Calculated properties

r2SCAN+rVV10 gives C8H12N2NiO4S (Pmc21) an onset of opposite-spin states below the top of the valence band of 0.16 eV and a spin splitting between the conduction band edges of 0.83 eV.
r2SCAN+rVV10 gives monoclinic C8H23Cl2N3V (Cc, #9) an onset of opposite-spin states below the top of the valence band of 1.73 eV and a spin splitting between the conduction band edges of 0.52 eV.
r2SCAN+U predicts that monoclinic Ti3V5O16 (titanium vanadium oxide) (Cm, #8) has an onset of opposite-spin states below the top of the valence band of 1.58 eV and a spin splitting between the conduction band edges of 0.71 eV.
r2SCAN+rVV10 predicts that monoclinic PuB2O6 (C2, #5) has an onset of opposite-spin states below the top of the valence band of 0.57 eV and a spin splitting between the conduction band edges of 0.38 eV.
r2SCAN+U gives trigonal NaCaCeBr6 (sodium calcium cerium bromide) (P-31c, #163) an onset of opposite-spin states below the top of the valence band of 1.23 eV and a spin splitting between the conduction band edges of 0.83 eV.
r2SCAN+U+rVV10 predicts that trigonal CsCuMn2Cl8 (cesium copper manganese chloride) (P-3, #147) has an onset of opposite-spin states below the top of the valence band of 0.48 eV and a spin splitting between the conduction band edges of 3.87 eV.
r2SCAN+U gives neltnerite (CaMn6SiO12) an onset of opposite-spin states below the top of the valence band of 1.22 eV and a spin splitting between the conduction band edges of 1.78 eV.
r2SCAN+rVV10 predicts that Rb3Ce3NpS8 (R-3m) has an onset of opposite-spin states below the top of the valence band of 2.02 eV and a spin splitting between the conduction band edges of 0.77 eV.